Computed values

Compound & Space group & System & Method & Remark & Emission width at 300 K (hole capture at charge +1) [eV] \\
\hline
triclinic Cs$_{3}$LiTi$_{7}$O$_{16}$ & P1 & oxygen vacancy defect, 1a site at (0.15, 0.44, 0.23) & r2SCAN with HSE06 band edges & further charges may be stable & 0.72 \\